With PET-OMAD-S+D3(BJ) (machine-learned potential), we obtain for CaCdAg4S4 in C2/m a shear modulus (Hill average) of 19.93 GPa, a Young's modulus (Hill average) of 55.26 GPa, a Poisson's ratio (Hill average) of 0.386, a longitudinal speed of sound in a polycrystal of 4.121 km/s, a transverse speed of sound in a polycrystal of 1.774 km/s and an elastic Debye temperature of 224.9 K.

Calculations on RbPbBi in P63mc with SevenNet-0 (machine-learned potential) yield a shear modulus (Hill average) of 3.34 GPa, a Young's modulus (Hill average) of 9.05 GPa, an elastic constant C11 of 13.78 GPa, an elastic constant C12 of 9.54 GPa, an elastic constant C13 of 7.75 GPa and an elastic constant C33 of 15.45 GPa.

Calculations on Zn7Se5Te2 in R3m, No. 160 with PET-OMat-S+D3(BJ) (machine-learned potential) yield a shear modulus (Hill average) of 24.98 GPa, a Young's modulus (Hill average) of 65.39 GPa, an elastic constant C11 of 97.26 GPa, an elastic constant C12 of 39.70 GPa, an elastic constant C13 of 33.55 GPa and an elastic constant C33 of 105.2 GPa.

With PET-OMAD-S+D3(BJ) (machine-learned potential), we obtain for In4Sb2Se9 in Cm a shear modulus (Hill average) of 22.61 GPa, a Young's modulus (Hill average) of 58.69 GPa and a Poisson's ratio (Hill average) of 0.298.

With PBEsol, we obtain for Bi6O8S in R-3, No. 148 a shear modulus (Hill average) of 24.46 GPa, a Young's modulus (Hill average) of 58.69 GPa, an elastic constant C11 of 79.38 GPa, an elastic constant C12 of 12.32 GPa, an elastic constant C13 of 15.10 GPa and an elastic constant C33 of 53.37 GPa.

Calculations on BaSiOSe2 in P212121 with PBEsol yield a shear modulus (Hill average) of 16.04 GPa, a Young's modulus (Hill average) of 40.89 GPa, a Poisson's ratio (Hill average) of 0.275, a longitudinal speed of sound in a polycrystal of 3.343 km/s and a transverse speed of sound in a polycrystal of 1.862 km/s.

Calculations on Fe2Co2Ga intermetallic in R-3m, No. 166 with PET-OMat-S (machine-learned potential) yield a shear modulus (Hill average) of 75.28 GPa, a Young's modulus (Hill average) of 196.0 GPa, an elastic constant C11 of 313.5 GPa, an elastic constant C12 of 108.1 GPa, an elastic constant C13 of 80.63 GPa and an elastic constant C33 of 319.7 GPa.

Calculations on TiRuPt intermetallic in P63/mmc, No. 194 with PET-OMAD-S (machine-learned potential) yield a shear modulus (Hill average) of 64.79 GPa, a Young's modulus (Hill average) of 177.7 GPa, an elastic constant C11 of 329.2 GPa, an elastic constant C12 of 244.3 GPa, an elastic constant C13 of 131.2 GPa and an elastic constant C33 of 401.3 GPa.

With PET-OMat-S (machine-learned potential), we obtain for AgAlSn intermetallic in F-43m, No. 216 a shear modulus (Hill average) of 8.11 GPa, a Young's modulus (Hill average) of 23.33 GPa, an elastic constant C11 of 72.05 GPa, an elastic constant C12 of 59.47 GPa, an elastic constant C44 of 9.61 GPa and a Poisson's ratio (Hill average) of 0.439.

With PET-MAD-S 1.6+D3(BJ) (machine-learned potential), we obtain for the potassium beryllium antimonide KBeSb in P-6m2, No. 187 a shear modulus (Hill average) of 25.86 GPa, a Young's modulus (Hill average) of 61.89 GPa, an elastic constant C11 of 99.68 GPa, an elastic constant C12 of 23.69 GPa, an elastic constant C13 of 8.06 GPa and an elastic constant C33 of 49.63 GPa.

Calculations on Zn2Ge3O8 in C2/m with PBEsol yield a shear modulus (Hill average) of 45.02 GPa, a Young's modulus (Hill average) of 123.5 GPa, a Poisson's ratio (Hill average) of 0.372, a longitudinal speed of sound in a polycrystal of 6.152 km/s, a transverse speed of sound in a polycrystal of 2.775 km/s and an elastic Debye temperature of 426.6 K.

Calculations on VWFe4 in F-43m with PET-OMat-S (machine-learned potential) yield a shear modulus (Hill average) of 84.69 GPa, a Young's modulus (Hill average) of 218.5 GPa, an elastic constant C11 of 270.5 GPa, an elastic constant C12 of 124.9 GPa, an elastic constant C44 of 93.70 GPa and a Poisson's ratio (Hill average) of 0.290.

With MACE-MPA-0 (machine-learned potential), we obtain for VWNi8 intermetallic in Pmmm, No. 47 (1 + 1 superlattice) a shear modulus (Hill average) of 83.76 GPa, a Young's modulus (Hill average) of 221.6 GPa, a Poisson's ratio (Hill average) of 0.323, a longitudinal speed of sound in a polycrystal of 5.631 km/s, a transverse speed of sound in a polycrystal of 2.879 km/s and an elastic Debye temperature of 424.5 K.

Calculations on the manganese platinum nickel nitride MnPtNi2N in P4/mmm, No. 123 with r2SCAN (remark: doubtful) yield a shear modulus (Hill average) of 88.63 GPa, a Young's modulus (Hill average) of 232.6 GPa, an elastic constant C11 of 343.9 GPa, an elastic constant C12 of 138.6 GPa, an elastic constant C13 of 132.9 GPa and an elastic constant C33 of 363.5 GPa.

Calculations on LaRh2Zn4 intermetallic in I4/mmm, No. 139 with MACE-MPA-0 (machine-learned potential) yield a shear modulus (Hill average) of 35.57 GPa, a Young's modulus (Hill average) of 95.86 GPa, an elastic constant C11 of 151.1 GPa, an elastic constant C12 of 100.3 GPa, an elastic constant C13 of 60.26 GPa and an elastic constant C33 of 198.4 GPa.

Calculations on FeNi3Pt4 intermetallic in I4/mmm, No. 139 with EAM (force field) yield a shear modulus (Hill average) of 55.09 GPa, a Young's modulus (Hill average) of 152.2 GPa, an elastic constant C11 of 303.5 GPa, an elastic constant C12 of 153.0 GPa, an elastic constant C13 of 196.0 GPa and an elastic constant C33 of 227.2 GPa.

With PET-OMat-S+D3(BJ) (machine-learned potential), we obtain for Ba4Bi2S in C2/m a shear modulus (Hill average) of 15.14 GPa, a Young's modulus (Hill average) of 38.12 GPa, a Poisson's ratio (Hill average) of 0.259, a longitudinal speed of sound in a polycrystal of 2.809 km/s, a transverse speed of sound in a polycrystal of 1.601 km/s and an elastic Debye temperature of 154.7 K.

With PET-OMAD-S (machine-learned potential), we obtain for Cu4Zn2Si2SeS7 in Pm, No. 6 a shear modulus (Hill average) of 34.97 GPa, a Young's modulus (Hill average) of 92.22 GPa, a highest zone-centre vibration of the computed cell of 499.7 cm⁻¹, an energy of mixing from Cu2ZnSiS4 and Cu2ZnSiSe4 in the Pmn21 structure of 4.958 meV/atom, a Poisson's ratio (Hill average) of 0.319 and a longitudinal speed of sound in a polycrystal of 5.519 km/s.

Calculations on CaZn2SO6 in R-3, No. 148 with MACE-MPA-0+D3(BJ) (machine-learned potential) yield a shear modulus (Hill average) of 51.80 GPa, a Young's modulus (Hill average) of 133.8 GPa, a Poisson's ratio (Hill average) of 0.291, a longitudinal speed of sound in a polycrystal of 6.306 km/s, a transverse speed of sound in a polycrystal of 3.421 km/s and an elastic Debye temperature of 507.7 K.

With PET-OMat-S (machine-learned potential), we obtain for ordered Sc0.5In0.5N in P2/m, No. 10 a shear modulus (Hill average) of 100.4 GPa, a Young's modulus (Hill average) of 253.5 GPa, a Poisson's ratio (Hill average) of 0.262, a longitudinal speed of sound in a polycrystal of 7.006 km/s, a transverse speed of sound in a polycrystal of 3.979 km/s and an elastic Debye temperature of 570.7 K.

Calculations on ordered CaS0.25Se0.75 in Cmmm, No. 65 with PBEsol yield a shear modulus (Hill average) of 36.27 GPa, a Young's modulus (Hill average) of 88.94 GPa, a Poisson's ratio (Hill average) of 0.226, a longitudinal speed of sound in a polycrystal of 5.322 km/s and a transverse speed of sound in a polycrystal of 3.165 km/s.

Calculations on Ta4Zr intermetallic in I4/m, No. 87 with EAM (force field) yield a shear modulus (Hill average) of 63.75 GPa, a Young's modulus (Hill average) of 171.1 GPa, an elastic constant C11 of 261.6 GPa, an elastic constant C12 of 128.6 GPa, an elastic constant C13 of 148.7 GPa and an elastic constant C33 of 245.3 GPa.

With MACE-MPA-0 (machine-learned potential), we obtain for the nickel copper silicide NiCu2Si in I-4m2, No. 119 a shear modulus (Hill average) of 59.57 GPa, a Young's modulus (Hill average) of 160.2 GPa, an elastic constant C11 of 217.3 GPa, an elastic constant C12 of 140.9 GPa, an elastic constant C13 of 152.1 GPa and an elastic constant C33 of 218.6 GPa.

With PET-MAD-S 1.6 (machine-learned potential), we obtain for La6As2SbBi3 in C2/m, No. 12 a shear modulus (Hill average) of 29.88 GPa, a Young's modulus (Hill average) of 73.99 GPa, a Poisson's ratio (Hill average) of 0.238, a longitudinal speed of sound in a polycrystal of 3.504 km/s, a transverse speed of sound in a polycrystal of 2.054 km/s and an elastic Debye temperature of 209.6 K.

Calculations on ZrTeSe2S2 in P-1, No. 2 with PET-MAD-S 1.6+D3(BJ) (machine-learned potential) yield a shear modulus (Hill average) of 18.22 GPa, a Young's modulus (Hill average) of 45.37 GPa and a Poisson's ratio (Hill average) of 0.245.

Calculations on the lanthanum tantalum niobium oxide La2TaNbO8 in Cm, No. 8 with PBEsol yield a shear modulus (Hill average) of 61.16 GPa, a Young's modulus (Hill average) of 158.8 GPa, a highest zone-centre vibration of the computed cell of 803.6 cm⁻¹, an energy of mixing from LaTaO4 and LaNbO4 in the Cmc21 structure of 0.393 meV/atom, a Poisson's ratio (Hill average) of 0.298 and a longitudinal speed of sound in a polycrystal of 5.515 km/s.

With PET-OMAD-S (machine-learned potential), we obtain for HfPd4In3 intermetallic in R-3m, No. 166 a shear modulus (Hill average) of 33.50 GPa, a Young's modulus (Hill average) of 92.80 GPa, an elastic constant C11 of 199.5 GPa, an elastic constant C12 of 114.9 GPa, an elastic constant C13 of 93.79 GPa and an elastic constant C33 of 207.2 GPa.

With PET-MAD-S 1.6 (machine-learned potential), we obtain for Li2LaYCu4P4 in P-3m1, No. 164 (1 + 1 superlattice) a shear modulus (Hill average) of 50.34 GPa, a Young's modulus (Hill average) of 127.2 GPa, an elastic constant C11 of 193.7 GPa, an elastic constant C12 of 51.13 GPa, an elastic constant C13 of 46.23 GPa and an elastic constant C33 of 141.6 GPa.

Calculations on Al2B2P3Sb in R3m with PET-MAD-S 1.6 (machine-learned potential) yield a shear modulus (Hill average) of 63.56 GPa, a Young's modulus (Hill average) of 156.7 GPa, an elastic constant C11 of 188.2 GPa, an elastic constant C12 of 52.45 GPa, an elastic constant C13 of 41.13 GPa and an elastic constant C33 of 234.7 GPa.

With PET-OMat-S (machine-learned potential), we obtain for TiVMo2N4 in P-6m2 a shear modulus (Hill average) of 229.7 GPa, a Young's modulus (Hill average) of 558.6 GPa, an elastic constant C11 of 580.3 GPa, an elastic constant C12 of 168.7 GPa, an elastic constant C13 of 174.8 GPa and an elastic constant C33 of 778.7 GPa.

With PET-OMAD-S (machine-learned potential), we obtain for Sr7Ca3 in C2/m a shear modulus (Hill average) of 7.05 GPa, a Young's modulus (Hill average) of 17.96 GPa and a Poisson's ratio (Hill average) of 0.274.

With PET-OMat-S (machine-learned potential), we obtain for Ti3VSi2N2 in P-3m1, No. 164 a shear modulus (Hill average) of 104.3 GPa, a Young's modulus (Hill average) of 263.8 GPa, an elastic constant C11 of 283.3 GPa, an elastic constant C12 of 121.1 GPa, an elastic constant C13 of 136.6 GPa and an elastic constant C33 of 335.5 GPa.